{"compound": "Ti2Mo", "space_group": "Fmmm", "method": "r²SCAN+SOC", "unit-cell volume (Z = 4) [Å³]": 197.3, "volume per atom [Å³]": 16.44}
{"compound": "Ti3TaO3N", "space_group": "P4mm", "method": "DFT (r2SCAN)", "conventional cell volume [Å³]": 280.6, "number of atoms in the cell": 24}
{"compound": "BaEuAg2S2F2", "space_group": "P4mm", "method": "DFT (r2SCAN)", "conventional cell volume (Z = 1) [Å³]": 157.8}
{"compound": "BaLaTi2O5", "space_group": "P4/mmm", "method": "SevenNet-l3i5 (machine-learned potential)", "cell volume V [Å³]": 123.6, "number of formula units Z": 1, "volume per atom [Å³]": 13.73}
{"compound": "Pt2Cd", "space_group": "P-3m1", "method": "PET-OMAD-S (machine-learned potential)", "volume of the conventional unit cell [Å³]": 48.03, "number of formula units Z": 1}
{"compound": "Ba2V4Te3O18", "space_group": "C2/c", "method": "SCAN", "cell volume [Å³]": 1629, "number of atoms in the cell": 108}
{"compound": "La3InSe6", "space_group": "Cmc2_1", "method": "r²SCAN+rVV10", "cell volume [Å³]": 1200, "number of formula units Z": 4, "volume per atom [Å³]": 30.01}
{"compound": "InGaAl2P4", "space_group": "R3m", "method": "PET-OMAD-S (machine-learned potential)", "volume of the unit cell (hexagonal axes) [Å³]": 517.1, "number of atoms in the cell": 24}
{"compound": "GaClBr2", "space_group": "P1", "method": "PET-MAD-S 1.6+D3(BJ) (machine-learned potential)", "cell volume V (Z = 2) [Å³]": 208.6}
{"compound": "RbSc2F7", "space_group": "Cmmm", "method": "DFT (PBEsol)", "volume of the conventional unit cell [Å³]": 284.7, "number of atoms in the cell": 20}
{"compound": "TaNi5", "space_group": "P4/mmm", "method": "SevenNet-l3i5 (machine-learned potential)", "unit-cell volume (6 atoms) [Å³]": 73.86}
{"compound": "Ca2SnS3", "space_group": "Immm", "method": "DFT (PBEsol)", "volume of the unit cell (Z = 2) [Å³]": 276.3}
{"compound": "TlSr2Al2F11", "space_group": "I4/mmm", "method": "DFT (r2SCAN)", "unit cell volume [Å³]": 459.2, "number of formula units Z": 2, "volume per atom [Å³]": 14.35}
{"compound": "CdZnCl4", "space_group": "C2/m", "method": "PBE+D3(BJ)", "conventional cell volume (12 atoms) [Å³]": 277.2}
{"compound": "Sn3GeSi2N8", "space_group": "Pm", "method": "DFT (PBEsol)", "unit cell volume (14 atoms) [Å³]": 190.9}
{"compound": "SrAuSi3", "space_group": "I4mm", "method": "PBE+D3", "unit cell volume (10 atoms) [Å³]": 189.5}
{"compound": "CdHgZn2Te4", "space_group": "R3m", "method": "DFT (PBEsol)", "conventional cell volume (hexagonal axes) [Å³]": 746.9, "number of atoms in the cell": 24, "volume per atom [Å³]": 31.12}
{"compound": "LaCuSn3", "space_group": "I4mm", "method": "DFT (PBEsol)", "cell volume (10 atoms) [Å³]": 244.3}
{"compound": "NdRu4B4", "space_group": "I4_1/acd", "method": "DFT (r2SCAN)", "volume of the unit cell (Z = 8) [Å³]": 851.0, "volume per atom [Å³]": 11.82}
{"compound": "Pb2HgSeTe2", "space_group": "P3m1", "method": "SevenNet-0 (machine-learned potential)", "unit cell volume (Z = 1) [Å³]": 248.2}
{"compound": "BaEu", "space_group": "P4/nmm", "method": "DFT (r2SCAN)", "volume of the unit cell [Å³]": 219.2, "number of atoms in the cell": 4}
{"compound": "NbRu3", "space_group": "P63/mmc", "method": "SevenNet-l3i5 (machine-learned potential)", "unit cell volume [Å³]": 119.7, "number of atoms in the cell": 8}
{"compound": "Nb2Ru3Al", "space_group": "P4/mmm", "method": "DFT (r2SCAN)", "volume of the conventional unit cell (Z = 1) [Å³]": 89.82}
{"compound": "Bi3InO6", "space_group": "Cmc2_1", "method": "r²SCAN+rVV10", "cell volume V [Å³]": 628.0, "number of atoms in the cell": 40, "volume per atom [Å³]": 15.70}
{"compound": "rock-salt GeSe", "space_group": "Fm-3m", "method": "PET-OMAD-S (machine-learned potential)", "unit cell volume [Å³]": 172.0, "number of formula units Z": 4}
{"compound": "TiAl4", "space_group": "R-3m", "method": "optB88-vdW", "cell volume V (hexagonal axes, Z = 3) [Å³]": 252.3}
{"compound": "LaScSnO5", "space_group": "Pbam", "method": "r²SCAN+rVV10", "unit cell volume [Å³]": 434.6, "number of formula units Z": 4}
{"compound": "rutile-type ZrO2", "space_group": "P42/mnm", "method": "MACE-MPA-0 (machine-learned potential)", "cell volume V [Å³]": 79.98, "number of formula units Z": 2}
{"compound": "Mn5Si", "space_group": "Cmmm", "method": "PET-OMat-S (machine-learned potential)", "unit cell volume (Z = 2) [Å³]": 132.0}
{"compound": "MgZnO2", "space_group": "P4/mmm", "method": "DFT (r2SCAN)", "unit cell volume [Å³]": 38.08, "number of atoms in the cell": 4}
{"compound": "Mo3Se2S4", "space_group": "P1", "method": "PBE+D3(BJ)", "volume of the conventional unit cell [Å³]": 162.7, "number of formula units Z": 1}
{"compound": "Ti3PtSi4", "space_group": "Pm", "method": "DFT (r2SCAN)", "unit cell volume [Å³]": 118.0, "number of atoms in the cell": 8, "volume per atom [Å³]": 14.75}